strontium chromium fluoride SrCrF4 (I4/mcm, no. 140) by a test of r²SCAN+U's magnetic order (no splitting calculated) => average altermagnetic splitting ⟨ΔE⟩ from HSE06 0.000 eV
MnCl2F (C2/c, no. 15) by a test of r²SCAN+U+rVV10's magnetic order (no splitting calculated) => average altermagnetic splitting ⟨ΔE⟩ from HSE06 0.000 eV
Mn2RbAsPo (Cmcm, no. 63) by a test of r²SCAN's magnetic order (no splitting calculated) => average altermagnetic splitting ⟨ΔE⟩ from HSE06 0.000 eV
cadmium manganese chloride CdMnCl4 (Fdd2, no. 43) by a study of an altermagnet's splitting in HSE06 (with r²SCAN+U's k-mesh correction) => average altermagnetic splitting ⟨ΔE⟩ from HSE06 0.053 eV
Cs2KCuF6 (Fm-3m) by a test of r²SCAN's magnetic order (no splitting calculated) => average altermagnetic splitting ⟨ΔE⟩ from HSE06 0.000 eV
RuRbIO6 (Imma, no. 74) by a study of an altermagnet's splitting in HSE06 (with r²SCAN's k-mesh correction) (remark: from a coarse k-mesh) => average altermagnetic splitting ⟨ΔE⟩ from HSE06 0.047 eV
strontium vanadium oxide SrV4O9 (P4/n, no. 85) by a study of an altermagnet's splitting in HSE06 (with r²SCAN+U's k-mesh correction) (remark: from a coarse k-mesh) => average altermagnetic splitting ⟨ΔE⟩ from HSE06 0.035 eV
niobium vanadium fluoride NbVF6 (P-1, no. 2) by a test of r²SCAN+U's magnetic order (no splitting calculated) => average altermagnetic splitting ⟨ΔE⟩ from HSE06 0.000 eV
magnesium manganese telluride MgMn4Te5 (Cmcm, no. 63) by a study of an altermagnet's splitting in HSE06 (with r²SCAN+rVV10's k-mesh correction) => average altermagnetic splitting ⟨ΔE⟩ from HSE06 0.141 eV
Co2AsO4Cl (I41/amd, no. 141) by a study of an altermagnet's splitting in HSE06 (with r²SCAN+U's k-mesh correction) => average altermagnetic splitting ⟨ΔE⟩ from HSE06 0.062 eV
yttrium manganese iron oxide Y4MnFe3O12 (P21/c, no. 14) by a test of r²SCAN's magnetic order (no splitting calculated) => average altermagnetic splitting ⟨ΔE⟩ from HSE06 0.000 eV
copper iron bromide CuFeBr4 (P-42c, no. 112) by a study of an altermagnet's splitting in HSE06 (with r²SCAN+U+rVV10's k-mesh correction) (remark: from a coarse k-mesh) => average altermagnetic splitting ⟨ΔE⟩ from HSE06 0.051 eV
CaMoO3 (P21/c) by a study of an altermagnet's splitting in HSE06 (with r²SCAN+U's k-mesh correction) => average altermagnetic splitting ⟨ΔE⟩ from HSE06 0.063 eV
yttrium manganese iron oxide Y2MnFeO6 (P21/c, no. 14) by a test of r²SCAN's magnetic order (no splitting calculated) => average altermagnetic splitting ⟨ΔE⟩ from HSE06 0.000 eV
α-MnTe by a study of an altermagnet's splitting in HSE06 (with r²SCAN+rVV10's k-mesh correction) => average altermagnetic splitting ⟨ΔE⟩ from HSE06 0.261 eV
perovskite CuRbF3 (I4/mcm, no. 140) by a test of r²SCAN+rVV10's magnetic order (no splitting calculated) => average altermagnetic splitting ⟨ΔE⟩ from HSE06 0.000 eV